First-principles data

We ran DFT-HSE06 on trigonal TlAgPtF₆ (P312) and found that its calculated VBM–CBM gap is 3.5 eV.
We ran DFT-r2SCAN on tetragonal Ba₃Sc₂Cr₂As₂O₅ (I4/mmm) ((100) in-plane biaxial strain of -3%) and found that its cell parameter along the c axis is 28.09 Å, its density ρ is 5.694 g cm⁻³, its mean nearest-neighbour distance is 2.328 Å, its minimum first-shell coordination distance d_min of As is 2.500 Å, its maximum distance from As to its first-shell neighbors is 2.557 Å and its (100) out-of-plane strain is 2.828 %.
When rhombohedral Cd₂Sc₃InO₈ (R3̄m) ((0001) in-plane biaxial strain of -2.4%) is calculated with DFT-PBEsol, the frequency of the lowest Γ-point optical mode (negative values denote imaginary frequencies) is 95.32 1/cm, the average high-frequency dielectric constant is 4.649, the n∞ (orientational average) is 2.156 and the birefringence n∥ − n⊥ relative to the optic axis is 0.060.
When trigonal CaAu₂AgZn₂ (P3̄m1) ((0001) in-plane biaxial strain of -3%) is calculated with DFT-r2SCAN, the V/N is 19 Å³/atom.
We ran r²SCAN+rVV10 on trigonal CsPbTmBr₆ (P312) and found that its 4p-projected electron count per Br site in the occupied bands is 5.5 and its DOS-weighted average of E − E_VBM over occupied Br 4p states is -1.47 eV.
When La4P2TeS (P2/m) is calculated with r²SCAN+rVV10, the elastic constant C44 is 58.9 GPa, the elastic constant C55 is 59.5 GPa, the elastic constant C66 is 44.6 GPa, the elastic constant C15 is -24.0 GPa, the elastic constant C25 is 23.5 GPa and the elastic constant C35 is 0.8 GPa.
We ran DFT-r2SCAN on cubic Cu₆VWSe₈ (F4̄3m) and found that its electron DOS mass mde is 5.6 m0, its NC (300 K) is 3.3e+20 per cm³, its energy difference from the first conduction band to the next with the same spin is 0.04 eV, its energy of the opposite-spin conduction band minimum above the CBM is 0.01 eV, its mh* is 2.1 m0 and its hole DOS effective mass is 3.6 m0.
When tetragonal ZnIn₂CrF₆ (I4/mmm) is calculated with r²SCAN+U, the avg. spin mag. moment per Cr (own + induced) is 4 μB.